Computed values

RbK2Ag3Bi2 in R-3m by r2SCAN+rVV10 => nearest neighbours (Ag–Bi) 2.80 Å, nearest neighbours (K–Bi) 3.57 Å, nearest neighbours (Rb–Bi) 3.94 Å